r²SCAN gives Sr2Rh4ZnAs3 (space group P-4m2) an interband ε2 (0.5 eV) of 47, an interband ε2 (0.75 eV) of 35, an interband ε2 (1 eV) of 30, an interband ε2 (1.25 eV) of 27, an interband ε2 (1.5 eV) of 21 and an interband ε2 (2 eV) of 15. r²SCAN gives RuRh5Ga6 (space group Immm) an interband ε2 (0.5 eV) of 20, an interband ε2 (0.75 eV) of 17, an interband ε2 (1 eV) of 20, an interband ε2 (1.25 eV) of 22, an interband ε2 (1.5 eV) of 19 and an interband ε2 (2 eV) of 18. r²SCAN gives MgHf (space group P-3m1) an interband ε2 (3 eV) of 15 and an interband ε2 (5 eV) of 5.3. r²SCAN predicts that Sr6Ag2Ga (space group Fmmm) has an interband ε2 (0.5 eV) of 87, an interband ε2 (0.75 eV) of 36, an interband ε2 (1 eV) of 21, an interband ε2 (1.25 eV) of 18, an interband ε2 (1.5 eV) of 15 and an interband ε2 (2 eV) of 7.5. r²SCAN gives Ni2PtAl (space group I-4m2) an interband ε2 (3 eV) of 11 and an interband ε2 (5 eV) of 6.0. r²SCAN gives Mg2Zn (space group Pnma) an interband ε2 (0.5 eV) of 121, an interband ε2 (0.75 eV) of 87, an interband ε2 (1 eV) of 66, an interband ε2 (1.25 eV) of 54, an interband ε2 (1.5 eV) of 38 and an interband ε2 (2 eV) of 19. r²SCAN gives La2Rh5InSi2 (space group P4/mbm) an interband ε2 (0.5 eV) of 48, an interband ε2 (0.75 eV) of 30, an interband ε2 (1 eV) of 25, an interband ε2 (1.25 eV) of 21, an interband ε2 (1.5 eV) of 20 and an interband ε2 (2 eV) of 18. r²SCAN predicts that PtAuSn2 (space group Pmmn) has an interband ε2 (0.5 eV) of 59, an interband ε2 (0.75 eV) of 45, an interband ε2 (1 eV) of 29, an interband ε2 (1.25 eV) of 27, an interband ε2 (1.5 eV) of 27 and an interband ε2 (2 eV) of 23. r²SCAN gives CrMn2ZnN (space group P4/mmm) an interband ε2 (3 eV) of 12 and an interband ε2 (5 eV) of 8.3. r²SCAN gives Ca2YMg6 (space group P6/mmm) an interband ε2 (3 eV) of 5.5 and an interband ε2 (5 eV) of 3.1. r²SCAN gives Ti2PdZn (space group I4/mmm) an interband ε2 (0.5 eV) of 67, an interband ε2 (0.75 eV) of 46, an interband ε2 (1 eV) of 24, an interband ε2 (1.25 eV) of 20, an interband ε2 (1.5 eV) of 17 and an interband ε2 (2 eV) of 14. r²SCAN gives TiTa2Rh5 (space group Pbam) an interband ε2 (3 eV) of 28 and an interband ε2 (5 eV) of 15. r2SCAN+rVV10 gives AgTeSe3 (space group C2/m) an interband ε2 (3 eV) of 11 and an interband ε2 (5 eV) of 5.6. r²SCAN predicts that CoPdZn2 (space group P4/mmm) has an interband ε2 (0.5 eV) of 39, an interband ε2 (0.75 eV) of 28, an interband ε2 (1 eV) of 28, an interband ε2 (1.25 eV) of 18, an interband ε2 (1.5 eV) of 15 and an interband ε2 (2 eV) of 13. r²SCAN predicts that PdCu2 (space group I4/mmm) has an interband ε2 (0.5 eV) of 8.4, an interband ε2 (0.75 eV) of 22, an interband ε2 (1 eV) of 35, an interband ε2 (1.25 eV) of 30, an interband ε2 (1.5 eV) of 22 and an interband ε2 (2 eV) of 15. r²SCAN gives Pd7Ag (space group Fm-3m) an interband ε2 (3 eV) of 9.0 and an interband ε2 (5 eV) of 5.0.